Computed values

Q: What does DFT (r2SCAN) give for Y2Pd3AuSi4 (space group P-4m2)?
A: The hyperbolic spectral bandwidth Δ(ħω) is 0.00 eV and the average interband ε₂ between 800 and 2500 nm is 25.

Q: What does DFT (r2SCAN) give for Sr3Pt7Cu2 (space group R-3m)?
A: The hyperbolic spectral bandwidth Δ(ħω) is 0.00 eV and the average interband ε₂ between 800 and 2500 nm is 32.

Q: What does DFT (r2SCAN) give for Y5Rh4Pd (space group P4/mmm)?
A: The hyperbolic spectral bandwidth Δ(ħω) is 0.00 eV and the average interband ε₂ between 800 and 2500 nm is 32.

Q: What does DFT (r2SCAN) give for Ag7Ga5 (space group C2/m)?
A: The hyperbolic spectral bandwidth Δ(ħω) is 0.00 eV and the average interband ε₂ between 800 and 2500 nm is 64.